r2SCAN meta-GGA predicts that GaSi23 [Pm-3n] has an average on-site harmonic force constant for gallium of 3 N/m and an average on-site harmonic force constant for silicon of 198 N/m.
r2SCAN meta-GGA gives scheelite SrWO4 [I41/a] an average on-site harmonic force constant for strontium of 110 N/m, an average on-site harmonic force constant for tungsten of 1024 N/m and an average on-site harmonic force constant for oxygen of 268 N/m.
r²SCAN+rVV10 gives CrMoSe4 [P-6m2] an average on-site harmonic force constant for chromium of 206 N/m, an average on-site harmonic force constant for molybdenum of 349 N/m and an average on-site harmonic force constant for selenium of 160 N/m.
r2SCAN meta-GGA predicts that AuVS2 [P6_3/mmc] has an average on-site harmonic force constant for gold of 107 N/m, an average on-site harmonic force constant for vanadium of 278 N/m and an average on-site harmonic force constant for sulfur of 223 N/m.
r2SCAN meta-GGA gives PaPt5 [F-43m] an average on-site harmonic force constant for protactinium of 110 N/m and an average on-site harmonic force constant for platinum of 195 N/m.
r²SCAN+rVV10 predicts that stibnite antimony trisulfide has an average on-site harmonic force constant for antimony of 113 N/m and an average on-site harmonic force constant for sulfur of 97 N/m.
r2SCAN meta-GGA predicts that MgZn2As2 [P-3m1] has an average on-site harmonic force constant for magnesium of 40 N/m, an average on-site harmonic force constant for zinc of 78 N/m and an average on-site harmonic force constant for arsenic of 118 N/m.
r2SCAN meta-GGA predicts that C15 NbCo2 [Fd-3m] has an average on-site harmonic force constant for niobium of 125 N/m and an average on-site harmonic force constant for cobalt of 184 N/m.
r²SCAN+U gives CaNi2O4 [P2/c] an average on-site harmonic force constant for calcium of 132 N/m, an average on-site harmonic force constant for nickel of 398 N/m and an average on-site harmonic force constant for oxygen of 205 N/m.